DFT results

crystal	space group	functional	cell volume V (10 atoms) [Å³]	volume per atom [Å³]
AlCu₅Pd₄	P1̄	DFT (r2SCAN)	130.6	13.06